First-principles data

- LiNbO2 (P63/mmc), interstitial H: DD-RSH-CAM (+/0) thermodynamic transition level above the valence band edge 1.82 eV, (+/0) thermodynamic transition level below the conduction band edge 0.76 eV, (0/-) thermodynamic transition level above the valence band edge 2.03 eV, (0/-) thermodynamic transition level below the conduction band edge 0.55 eV
- MgB4O7 (Ama2): G0W0 from r2SCAN calculated smallest vertical QP gap minus fundamental QP gap (G₀W₀ without e–h interaction) 0.00 eV